Computed values

| compound | symmetry | method | remark | result |
|---|---|---|---|---|
| Cs2RbFeF6 | Fm-3m | r²SCAN+U | - | cell volume 786.0 Å³; number of atoms in the cell 40; volume per atom 19.65 Å³ |
| TaScN | P4/nmm, No. 129 | r²SCAN | - | cell volume (12 atoms) 166.6 Å³ |
| Pb₅Si₃ | Cm, No. 8 | r²SCAN | - | cell volume 523.6 Å³; number of formula units Z 2; volume per atom 32.72 Å³ |
| HfInCuS₃ | Cmcm, No. 63 | r²SCAN | - | cell volume 503.5 Å³; number of atoms in the cell 24 |
| AlTi₅Sb₃ | Cmcm, No. 63 | r²SCAN | - | cell volume (Z = 4) 665.6 Å³ |
| Cu₂PbO₄ | P4/mnc, No. 128 | r²SCAN+U | - | cell volume 198.0 Å³; number of formula units Z 2; volume per atom 14.14 Å³ |
| Co2IrSn | P3m1 | r²SCAN | - | cell volume (48 atoms) 729.1 Å³ |
| NiIrZr₂ | Amm2, No. 38 | GAM | doubtful: it relaxed to a cell whose proportions differ from the given one's by over 8% | cell volume 142.5 Å³; number of formula units Z 2 |
| SnGe₂SiTe₈ | P-4, No. 81 | optB88-vdW | doubtful: it relaxed to a cell whose proportions differ from the given one's by over 8% | cell volume 431.4 Å³; number of formula units Z 1 |
| CdCu₂GeSeS₃ | Cm, No. 8 | r²SCAN | - | cell volume (16 atoms) 328.6 Å³ |
| ZnCoF4 | P21/c | r²SCAN+U | - | cell volume (12 atoms) 139.4 Å³ |
| Pb₄SnSe₅S | C2/m, No. 12 | r²SCAN | - | cell volume (Z = 2) 640.2 Å³ |
| Mn₃Rb₂O₄ | C2/c, No. 15 | r²SCAN+U | - | cell volume 594.4 Å³; number of formula units Z 4 |
| Pd₂BaSe₃ | P2₁2₁2₁, No. 19 | r²SCAN | - | cell volume (24 atoms) 644.9 Å³ |
| In₃Zr₃Sc₂ | Pmmm, No. 47 | r²SCAN | - | cell volume (8 atoms) 179.0 Å³ |
| GaAlP2 | P3m1 | PET-OMAD-S+D3(BJ) (machine-learned potential) | - | cell volume 237.1 Å³; number of formula units Z 3 |
| Y₂NiSiO₆ | R-3, No. 148 | r²SCAN | - | cell volume (hexagonal axes, 30 atoms) 307.9 Å³; volume per atom 10.26 Å³ |
| RhPdIn2 | Fm-3m | r²SCAN | - | cell volume 271.0 Å³; number of formula units Z 4 |
| potassium tetrachloromanganate(II) | P2₁/m, No. 11 | r²SCAN+U+rVV10 | - | cell volume 401.7 Å³; number of formula units Z 2; volume per atom 28.69 Å³ |
| AlPtTiLi | P4/nmm, No. 129 | r²SCAN | - | cell volume (8 atoms) 120.3 Å³ |
| InNi₄Y₂Si₃ | P-4m2, No. 115 | r²SCAN | - | cell volume 157.5 Å³; number of atoms in the cell 10 |
| Nd₄AsTe₃ | C2/m, No. 12 | r²SCAN+rVV10 | - | cell volume 489.4 Å³; number of formula units Z 2 |
| zinc-blende aluminum phosphide | - | LDA | - | cell volume (8 atoms) 161.3 Å³ |
| Sn₂MnTi₈ | Immm, No. 71 | r²SCAN | - | cell volume 383.9 Å³; number of formula units Z 2 |
| Zr₂CAl MAX phase | - | SevenNet-0 (machine-learned potential) | - | cell volume 140.7 Å³; number of atoms in the cell 8; volume per atom 17.59 Å³ |
| alpha-PtTi | - | HSEsol | - | cell volume 60.04 Å³; number of atoms in the cell 4 |
| C3H3N7O3 | P-1 | PET-MAD-S 1.6+D3(BJ) (machine-learned potential) | - | cell volume 343.2 Å³; number of formula units Z 2 |
| C4H5N3Se5 | P-1 | r²SCAN+D3(BJ) | - | cell volume (Z = 2) 541.7 Å³ |
| Ta5TiGa2C2 | Amm2 | MACE-MPA-0 (machine-learned potential) | - | cell volume (20 atoms) 290.0 Å³ |
| PtRb₂Se₂ | Immm, No. 71 | r²SCAN+rVV10 | - | cell volume (10 atoms) 287.1 Å³; volume per atom 28.71 Å³ |
| antifluorite lithium sulfide | Fm-3m, No. 225 | GGA-PBEsol | - | cell volume (12 atoms) 180.8 Å³ |
| Ru₆Ta₅Sb | Immm, No. 71 | r²SCAN | - | cell volume 379.2 Å³; number of formula units Z 2; volume per atom 15.80 Å³ |